crystal; space group; theory; remark; magnetic moment [μB per formula unit]
Ag16Ge7Hg8O32Re; P1; r²SCAN; -; 0.00
NaPd; Pm-3m; PBE; -; 0.00
Mg2Ni3Si; R-3m; r²SCAN; -; 0.00
alpha-Mn2O4Si; -; vdW-DF2; in its own antiferromagnetic order; 0.00
HfLi2MgN4Zr; R3m; r²SCAN; -; 0.00
NiTiF8; Pnma; r2SCAN+rVV10; -; 0.00
Co2In3Mn; Cmmm; HSE06; "doubtful: the cell isn't fully relaxed; another spin order may be lower"; 6.86
AgMg15O16; I4/mmm; r²SCAN; the magnetic order is undecided; 1.00
LiSr2MnH6; P-3m1; r2SCAN+rVV10; -; 0.00
Cu7O19V6; P-1; r2SCAN+U; -; 0.00
Be3MgS4; P63mc; HSE06; -; 0.00
B20 MnSi; P213; LDA; -; 0.96